First-principles data

ZrN on Cd2SeTe(001); DFT-r2SCAN; interface energy 0.625 J/m²
monoclinic BaSe2O5 in P21/c, neutral Vac_O, lattice site 4e, (x, y, z) = (0.12, 0.04, 0.16), at the O-rich chemical potential; DFT-r2SCAN; unrelaxed formation energy 2.51 eV; change of net moment 0.0 μB
alpha-U; DFT-r2SCAN; states at Fermi level with spin-orbit coupling 1.96 per eV per atom
monoclinic rubidium titanium bromide Rb3TiBr7 in Cm; r²SCAN+rVV10; mean Bader basin volume (Rb) 29.4 Å³; mean Bader basin volume (Ti) 9.2 Å³; mean Bader basin volume (Br) 38.9 Å³